DFT results

Q: What does r2SCAN+rVV10 give for the orthorhombic Gd3NbO7(100)/tetragonal Ga2AsP(112) [zincblende (110)] interface?
A: The interface separation energy is 1.23 J/m², the shortest nearest-neighbour distance across the interface is 1.84 Å and the interface dipole Δ is -2.63 eV.

Task: estimate the r2SCAN+rVV10 result for the CsCl-type ErMg(110)/half-Heusler ZrCoBi(110) interface (remark: this method failed a lab check: work of separation).
Answer: interface separation energy 2.35 J/m²

Task: estimate the r2SCAN+rVV10 result for the α-CaF2(110)/orthorhombic Ca3SiO(100) interface.
Answer: interface separation energy 1.14 J/m², shortest nearest-neighbour distance across the interface 2.21 Å and interface dipole Δ -0.790 eV

Q: What does r2SCAN+rVV10 give for R-3m SrSn2As2(0001) on I-42m Zr3GeO8(001) (remark: this method failed a lab check: work of separation)?
A: The interface separation energy is 0.40 J/m².

Q: What does r2SCAN+rVV10 give for the rhombohedral PdCoO2(0001)/FeB-type TiB(101) interface?
A: The interface separation energy is 5.73 J/m², the shortest nearest-neighbour distance across the interface is 2.31 Å and the work function difference (film minus the substrate) is 0.73 eV.

Task: estimate the r2SCAN+rVV10 result for the low-temperature CrI3(0001)/rhombohedral RbLuSe2(0001) interface.
Answer: interface separation energy 0.391 J/m², shortest nearest-neighbour distance across the interface 3.68 Å and interface dipole Δ 3.49 eV

Task: estimate the r2SCAN+rVV10 result for the fcc Cu(111)/tetragonal ZnGeP2(110) interface (remark: this method failed a lab check: work of separation).
Answer: interface separation energy 2.02 J/m²

Task: estimate the r2SCAN+rVV10 result for P63/mmc PtSn(10-10) on R-3c AlF3(11-20) (remark: this method failed a lab check: work of separation).
Answer: interface separation energy 0.177 J/m²

Task: estimate the r2SCAN+rVV10 result for Fd-3m Si(110) on P212121 Ag2GeO3(001).
Answer: interface separation energy 2.57 J/m², shortest nearest-neighbour distance across the interface 1.65 Å and interface dipole Δ -0.55 eV

Q: What does r2SCAN+rVV10 give for the face-centered cubic Pd(110)/monoclinic Al2O3(100) interface (remark: this method failed a lab check: work of separation)?
A: The interface separation energy is 1.05 J/m².

Q: What does r2SCAN+rVV10 give for the tetragonal MgF2(110)/orthorhombic BaZnOS(110) interface?
A: The interface separation energy is 1.27 J/m², the shortest nearest-neighbour distance across the interface is 2.03 Å and the interface dipole Δ is 1.07 eV.

Q: What does r2SCAN+rVV10 give for I4/mcm RbN3(001) on P-4m2 HgCdTe2(001) [zincblende (100)]?
A: The interface separation energy is 0.29 J/m², the shortest nearest-neighbour distance across the interface is 2.74 Å and the interface dipole Δ is -0.28 eV.

Task: estimate the r2SCAN+rVV10 result for the cubic YB6(111)/orthorhombic V3B4(001) interface.
Answer: interface separation energy 3.49 J/m², shortest nearest-neighbour distance across the interface 1.68 Å and work function difference (film minus the substrate) -0.0197 eV

Task: estimate the r2SCAN+rVV10 result for the trigonal Si3N4(10-10)/rhombohedral Bi2Te3(0001) interface.
Answer: interface separation energy 0.72 J/m², shortest nearest-neighbour distance across the interface 2.06 Å and interface dipole Δ -0.18 eV

Task: estimate the r2SCAN+rVV10 result for the cubic GaP(110)/monoclinic AlNbO4(20-1) interface.
Answer: interface separation energy 0.37 J/m², shortest nearest-neighbour distance across the interface 2.07 Å and interface dipole Δ 0.76 eV

Task: estimate the r2SCAN+rVV10 result for 2L-CaMgP2Se6 (remark: this method failed a lab check: work of separation).
Answer: separation work 0.222 J/m²

Task: estimate the r2SCAN+rVV10 result for the cubic Ir3Ge7(100)/hexagonal C(0001) interface.
Answer: interface separation energy 0.32 J/m², shortest nearest-neighbour distance across the interface 2.33 Å and work function difference (film minus the substrate) 0.33 eV

Task: estimate the r2SCAN+rVV10 result for the cubic BaNbO3(110)/tetragonal CuGaSe2(110) interface (remark: this method failed a lab check: work of separation).
Answer: interface separation energy 1.09 J/m²

Task: estimate the r2SCAN+rVV10 result for Al-ended γ-LiAlO2-structured LiAlO2(101) covered by Mo(110) (remark: this method failed a lab check: a work of adhesion's change between two substrates).
Answer: work of interfacial separation per unit area 2.14 J/m², work of adhesion (lesser of the work of separation and twice the metal surface energy) 2.14 J/m² and contact angle (CA) 111 deg

Q: What does r2SCAN+rVV10 give for Ag(111) on Al-ended LiAlO2(101) (γ-LiAlO2 structure) (remark: this method failed a lab check: a work of adhesion's change between two substrates)?
A: The work of interfacial separation per unit area is 0.94 J/m², the work of adhesion (lesser of the work of separation and twice the metal surface energy) is 0.94 J/m² and the contact angle (CA) is 104 deg.

Q: What does r2SCAN+rVV10 give for fluorite-structured CdF2(111) covered by CuAu(101) (remark: this method failed a lab check: a work of adhesion's change between two substrates)?
A: The work of interfacial separation per unit area is 0.73 J/m², the work of adhesion (lesser of the work of separation and twice the metal surface energy) is 0.73 J/m² and the contact angle (CA) is 119 deg.

Task: estimate the r2SCAN+rVV10 result for F-43m GaSb(111)A on R-3c Al2O3(0001).
Answer: interface separation energy 0.856 J/m², shortest nearest-neighbour distance across the interface 2.18 Å and interface dipole Δ 1.27 eV

Task: estimate the r2SCAN+rVV10 result for the hexagonal ZnO(10-10)/γ-Ca2GeO4(100) interface.
Answer: interface separation energy 1.62 J/m², shortest nearest-neighbour distance across the interface 2.02 Å and interface dipole Δ 2.11 eV

Q: What does r2SCAN+rVV10 give for the rhombohedral MoB2(10-14)/cubic ZnSe(110) interface (remark: this method failed a lab check: work of separation)?
A: The interface separation energy is 0.993 J/m².

Task: estimate the r2SCAN+rVV10 result for the monoclinic MoO2(10-1)/B3 BeTe(110) interface (remark: this method failed a lab check: work of separation).
Answer: interface separation energy 0.769 J/m²

Q: What does r2SCAN+rVV10 give for Pm-3m LiTl(110) on P6/mmm MgB2(10-11)?
A: The interface separation energy is 1.49 J/m², the shortest nearest-neighbour distance across the interface is 2.32 Å and the work function difference (film minus the substrate) is -0.0949 eV.

Q: What does r2SCAN+rVV10 give for the tetragonal Si3Ge(112) [diamond structure (110)]/cubic KMgF3(110) interface, fit 2?
A: The interface separation energy is 0.937 J/m², the shortest nearest-neighbour distance across the interface is 1.81 Å and the interface dipole Δ is 1.93 eV.

Task: estimate the r2SCAN+rVV10 result for the tetragonal Nb3Si2(110)/monoclinic V2O5(001) interface (remark: this method failed a lab check: work of separation).
Answer: interface separation energy 3.12 J/m²

Task: estimate the r2SCAN+rVV10 result for the orthorhombic Ba2PdF6(100)/cubic ZnGa2O4(100) interface.
Answer: interface separation energy 2.20 J/m², shortest nearest-neighbour distance across the interface 1.95 Å and interface dipole Δ -2.64 eV

Q: What does r2SCAN+rVV10 give for Pnma PbBi2S4(001) on P4mm PbTiO3(100)?
A: The interface separation energy is 0.93 J/m², the shortest nearest-neighbour distance across the interface is 2.45 Å and the interface dipole Δ is 0.57 eV.

Q: What does r2SCAN+rVV10 give for the hexagonal ZnO(10-10)/β-TeO3(01-12) interface?
A: The interface separation energy is 1.82 J/m², the shortest nearest-neighbour distance across the interface is 1.89 Å and the interface dipole Δ is -2.33 eV.

Task: estimate the r2SCAN+rVV10 result for the tetragonal GeO2(100)/orthorhombic Y3GaO6(110) interface.
Answer: interface separation energy 1.24 J/m², shortest nearest-neighbour distance across the interface 1.89 Å and interface dipole Δ 1.97 eV